HSE06 hybrid DFT predicts that W_Hf in amorphous O0.6364La0.1818Hf0.1818 (mean over sites) (remark: this method failed its lab check; a learned potential made the glass) has a (+/2+) defect level above the top of the valence band of 3.06 eV, a (+/2+) defect level below the bottom of the conduction band of 2.28 eV, a (0/+) defect level above the top of the valence band of 3.64 eV, a (0/+) defect level below the bottom of the conduction band of 1.70 eV, a (-/0) defect level above the top of the valence band of 4.19 eV and a (-/0) defect level below the bottom of the conduction band of 1.14 eV.
r²SCAN+rVV10 with HSE06 band edges gives Zn vacancy in ZnSnSb2 in I-42d (remark: further charges may be stable) a (2-/0) defect level above the top of the valence band of 0.09 eV and a (2-/0) defect level below the bottom of the conduction band of 0.48 eV.
r2SCAN meta-GGA gives a nearest-neighbor Zn_Al–Zn_Al pair in wurtzite AlN a (0/+) defect level above the top of the valence band of -0.08 eV, a (-/0) defect level above the top of the valence band of 0.46 eV and a (2-/-) defect level above the top of the valence band of 1.47 eV.
HSE06 hybrid DFT predicts that a nearest-neighbor V_Ge–P_Ge pair in α-quartz GeO2 in P3121 (remark: P_Ge–v_Ge(-3) may not be converged; P_Ge–v_Ge can rearrange into a lower defect) has a (3-/-) defect level above the top of the valence band of 4.25 eV and a (3-/-) defect level below the bottom of the conduction band of 1.21 eV.